monoclinic Bi1 O12 P4 Rb1 [C2/c] | DFT (r2SCAN) | size of the Bi NMR quadrupolar coupling CQ: 58.5 MHz | max. NQR freq. (Bi): 9.48 MHz
tetragonal Ca1 Cu1 Ga2 Pt1 [P4/nmm] | DFT (r2SCAN) | size of the Cu NMR quadrupolar coupling CQ: 21.0 MHz | max. NQR freq. (Cu): 10.5 MHz
monoclinic Bi1 Ge1 La4 Se2 [P2/m] | r²SCAN+rVV10 | size of the Bi NMR quadrupolar coupling CQ: 51.1 MHz | max. NQR freq. (Bi): 7.95 MHz
rhombohedral B2 Eu1 O6 Zr1 [R-3] | DFT (r2SCAN) | size of the Zr NMR quadrupolar coupling CQ: 8.31 MHz | max. NQR freq. (Zr): 2.49 MHz | Vzz(B): 2.70 ×10²¹ V/m² | ηQ(B): 0.00 | size of the B NMR quadrupolar coupling CQ: 2.65 MHz | max. NQR freq. (B): 1.33 MHz
triclinic C20H18I2N2O6Pd [P-1] | r²SCAN+rVV10 | size of the I NMR quadrupolar coupling CQ: 1181 MHz | max. NQR freq. (I): 353 MHz
trigonal Cr1 K1 O6 Te1 [P312] | DFT (r2SCAN) | size of the Cr NMR quadrupolar coupling CQ: 42.1 MHz | max. NQR freq. (Cr): 21.0 MHz | Vzz(Te): 2.22 ×10²¹ V/m² | ηQ(Te): 0.09 | Vzz(O): 7.91 ×10²¹ V/m² | ηQ(O): 0.59
monoclinic Nb2 S6 V1 [C2/m] | r²SCAN+rVV10 | size of the V NMR quadrupolar coupling CQ: 3.81 MHz | max. NQR freq. (V): 0.813 MHz
hexagonal B6 Br1 Cs3 H12 Se4 [P6_3mc] | DFT (r2SCAN) | size of the Br NMR quadrupolar coupling CQ: 0.415 MHz | max. NQR freq. (Br): 0.207 MHz
tetragonal Mn2 Pd9 V1 [P4/mmm] | DFT (r2SCAN) | size of the Mn NMR quadrupolar coupling CQ: 2.17 MHz | max. NQR freq. (Mn): 0.651 MHz
tetragonal As3 Cu1 La2 Pt4 [P-4m2] | DFT (r2SCAN) | size of the Cu NMR quadrupolar coupling CQ: 13.0 MHz | max. NQR freq. (Cu): 6.48 MHz
SrMg2BiSb [P3m1] | r²SCAN+rVV10 | size of the Bi NMR quadrupolar coupling CQ: 41.6 MHz | max. NQR freq. (Bi): 6.93 MHz | Vzz(Sb): -0.87 ×10²¹ V/m² | ηQ(Sb): 0.00 | size of the Sb NMR quadrupolar coupling CQ: 11.5 MHz | max. NQR freq. (Sb): 3.44 MHz
monoclinic Bi1 F1 O4 Tc1 [C2/m] | DFT (r2SCAN) | size of the Tc NMR quadrupolar coupling CQ: 40.9 MHz | max. NQR freq. (Tc): 6.65 MHz | Vzz(F): 7.46 ×10²¹ V/m² | ηQ(F): 0.29
NaY2TaO6 [R3] | DFT (r2SCAN) | size of the Ta NMR quadrupolar coupling CQ: 471 MHz | max. NQR freq. (Ta): 101 MHz
RbMgUCl6 [P-31c] | r²SCAN+U | size of the Mg NMR quadrupolar coupling CQ: 0.639 MHz | max. NQR freq. (Mg): 0.192 MHz | Vzz(Cl): -4.18 ×10²¹ V/m² | ηQ(Cl): 0.60 | size of the Cl NMR quadrupolar coupling CQ: 8.26 MHz | max. NQR freq. (Cl): 4.37 MHz
C6H11Cl5OZr [P-1] | r²SCAN+rVV10 | size of the O NMR quadrupolar coupling CQ: 8.73 MHz | max. NQR freq. (O): 2.57 MHz
rhombohedral Cs3 La3 Pu1 Te8 [R-3m] | r²SCAN+rVV10 | size of the La NMR quadrupolar coupling CQ: 15.3 MHz | max. NQR freq. (La): 3.27 MHz